Simulation summary

An Ag antisite on the Tm site in orthorhombic TmAgSe2 (space group P2_12_12_1) was studied in r2SCAN with HSE06 band edges (remark: further charges may be stable), where its number of unpaired electrons outside 4f shells in charge state -1 equals 1 and its number of unpaired electrons outside 4f shells in charge state -2 equals 0.00.

Gd on the Bi site in monoclinic Bi2TeO6 (space group P2_1/c) was studied in r2SCAN with HSE06 band edges, where its number of unpaired electrons outside 4f shells in charge state +1 equals 1, its number of unpaired electrons outside 4f shells in charge state 0 equals 0.00 and its number of unpaired electrons outside 4f shells in charge state -2 equals 0.00.

A Pr monovacancy in triclinic Rb3Pr3P4S16 (space group P-1) (on the 2i (0.25, 0.47, 1.0) site) was studied in r2SCAN+rVV10 with HSE06 band edges (remark: further charges may be stable), where its number of unpaired electrons outside 4f shells in charge state +3 equals 0.00, its number of unpaired electrons outside 4f shells in charge state +1 equals 0.00, its number of unpaired electrons outside 4f shells in charge state -1 equals 0.00, its number of unpaired electrons outside 4f shells in charge state -2 equals 1 and its number of unpaired electrons outside 4f shells in charge state -3 equals 0.00.

Er on the Sr site in rhombohedral SrGa2As2O7 (space group R32) was studied in r2SCAN with HSE06 band edges (remark: The perfect crystal gains by a distortion that a defect or a carrier set off in another calculation, so it is probably unstable at 0 K, and these numbers are for the undistorted form), where its number of unpaired electrons outside 4f shells in charge state +1 equals 0.00, its number of unpaired electrons outside 4f shells in charge state 0 equals 1 and its number of unpaired electrons outside 4f shells in charge state -1 equals 0.00.

Sm on Ca's site in CaMg3SiN4 (space group I41/a) was studied in r2SCAN with HSE06 band edges (remark: further charges may be stable), where its number of unpaired electrons outside 4f shells in charge state +1 equals 0.00 and its number of unpaired electrons outside 4f shells in charge state 0 equals 1.

Within r2SCAN with HSE06 band edges, a Tm monovacancy in orthorhombic perovskite LaTmO3 (remark: further charges may be stable) is found to have a number of unpaired electrons outside 4f shells in charge state +3 of 0.00, a number of unpaired electrons outside 4f shells in charge state +2 of 1, a number of unpaired electrons outside 4f shells in charge state +1 of 0.00 and a number of unpaired electrons outside 4f shells in charge state -3 of 0.00.

Within r2SCAN with HSE06 band edges, Nd on the Sr site in tetragonal strontium magnesium tungstate (Sr2MgWO6) (space group I4/m) (remark: further charges may be stable) is found to have a number of unpaired electrons outside 4f shells in charge state +1 of 0.00 and a number of unpaired electrons outside 4f shells in charge state 0 of 1.

Within r2SCAN with HSE06 band edges, Dy on the Pt site in monoclinic Mg2Pt3O8 (space group C2/m) (Wyck. 4h, x/a = 0, y/b = 0.25, z/c = 0.5) (remark: further charges may be stable) is found to have a number of unpaired electrons outside 4f shells in charge state 0 of 1 and a number of unpaired electrons outside 4f shells in charge state -1 of 0.00.